Simulation summary

[r2SCAN and r2SCAN+rVV10] Ba2LaInS5 (Cmc21) (remark: signs depend on the cell's orientation): electrons' part of the Pockels coefficient (r23) = -0.31 pm/V, electrons' part of the Pockels coefficient (r51) = 1.36 pm/V, electrons' part of the Pockels coefficient (r13) = 1.27 pm/V, electrons' part of the Pockels coefficient (r33) = -0.39 pm/V, electrons' part of the Pockels coefficient (r42) = -0.32 pm/V
[DFT (r2SCAN)] CaAlPO (Pmc21) (remark: signs depend on the cell's orientation): electrons' part of the Pockels coefficient (r33) = 0.53 pm/V, electrons' part of the Pockels coefficient (r23) = -0.27 pm/V, electrons' part of the Pockels coefficient (r13) = -0.16 pm/V, electrons' part of the Pockels coefficient (r42) = -0.26 pm/V, electrons' part of the Pockels coefficient (r51) = -0.18 pm/V
[DFT (r2SCAN)] MgGeP2 (I-42d) (remark: signs depend on the cell's orientation): electrons' part of the Pockels coefficient (r63) = -3.73 pm/V, electrons' part of the Pockels coefficient (r41) = -3.48 pm/V
[r2SCAN and r2SCAN+rVV10] 4H-PbI2 (P63mc) (remark: signs depend on the cell's orientation): electrons' part of the Pockels coefficient (r51) = 0.18 pm/V, electrons' part of the Pockels coefficient (r33) = 0.43 pm/V, electrons' part of the Pockels coefficient (r13) = 0.14 pm/V